Computed values

DFT (r2SCAN) gives Ni5Si (space group Amm2) an electric field gradient (EFG) Vzz at silicon nuclei of 2.22 ×10²¹ V/m² and a Si quadrupolar asymmetry parameter ηQ of 0.56.

r²SCAN+rVV10 gives Cs2KBP2 (space group C2/m) an electric field gradient (EFG) Vzz at potassium nuclei of -1.20 ×10²¹ V/m², a K quadrupolar asymmetry parameter ηQ of 0.88, an unsigned quadrupole coupling constant (QCC) of K of 1.75 MHz and a maximum potassium nuclear quadrupole resonance (NQR) frequency of 0.982 MHz.

r²SCAN+rVV10 predicts that PaHgKCl₆ (space group P3̄1c) has an electric field gradient (EFG) Vzz at potassium nuclei of 0.78 ×10²¹ V/m², a K quadrupolar asymmetry parameter ηQ of 0.00, an unsigned quadrupole coupling constant (QCC) of K of 1.14 MHz, a maximum potassium nuclear quadrupole resonance (NQR) frequency of 0.572 MHz, an electric field gradient (EFG) Vzz at protactinium nuclei of 3.76 ×10²¹ V/m² and a Pa quadrupolar asymmetry parameter ηQ of 0.00.

DFT (r2SCAN) gives Ni₄Zr₂HfSb₄ (space group I4̄2m) an electric field gradient (EFG) Vzz at hafnium nuclei of -1.29 ×10²¹ V/m², a Hf quadrupolar asymmetry parameter ηQ of 0.00, an unsigned quadrupole coupling constant (QCC) of Hf of 105 MHz, a maximum hafnium nuclear quadrupole resonance (NQR) frequency of 22.5 MHz, an electric field gradient (EFG) Vzz at zirconium nuclei of -1.01 ×10²¹ V/m² and a Zr quadrupolar asymmetry parameter ηQ of 0.00.

r²SCAN+rVV10 predicts that C₁₆H₁₇NO₆ (space group P1̄) has an electric field gradient (EFG) Vzz at nitrogen nuclei of -2.40 ×10²¹ V/m², a N quadrupolar asymmetry parameter ηQ of 0.08, an unsigned quadrupole coupling constant (QCC) of N of 1.19 MHz and a maximum nitrogen nuclear quadrupole resonance (NQR) frequency of 0.913 MHz.

r²SCAN+rVV10 predicts that C3H14N2O11S2U (space group P2/c) has an electric field gradient (EFG) Vzz at nitrogen nuclei of 1.99 ×10²¹ V/m², a N quadrupolar asymmetry parameter ηQ of 0.33, an unsigned quadrupole coupling constant (QCC) of N of 0.982 MHz, a maximum nitrogen nuclear quadrupole resonance (NQR) frequency of 0.818 MHz, an electric field gradient (EFG) Vzz at uranium nuclei of 103 ×10²¹ V/m² and a U quadrupolar asymmetry parameter ηQ of 0.01.

DFT (r2SCAN) gives FeMn₃V₄ (space group Pmmm) an electric field gradient (EFG) Vzz at iron nuclei of 0.64 ×10²¹ V/m² and a Fe quadrupolar asymmetry parameter ηQ of 0.24.

DFT (r2SCAN) gives AlLaGe (space group P6₃/mmc) an electric field gradient (EFG) Vzz at aluminum nuclei of -0.88 ×10²¹ V/m², an Al quadrupolar asymmetry parameter ηQ of 0.00, an unsigned quadrupole coupling constant (QCC) of Al of 3.12 MHz, a maximum aluminum nuclear quadrupole resonance (NQR) frequency of 0.936 MHz, an electric field gradient (EFG) Vzz at germanium nuclei of -2.75 ×10²¹ V/m² and a Ge quadrupolar asymmetry parameter ηQ of 0.00.